Simulation summary

| Formula | Symmetry | Theory | Unit cell volume (8 atoms) [Å³] |
|---|---|---|---|
| Sn4SSe3 | Pmmm | r²SCAN | 211.7 |